| compound | space group | theory | remark | most negative phonon frequency [cm-1] | highest phonon frequency ω_max [cm-1] | highest zone-center longitudinal optical phonon frequency [cm-1] |
|---|---|---|---|---|---|---|
| CaSn(AsO4)2 | C2/m | r²SCAN | has imaginary modes | -38 | 961 | 961 |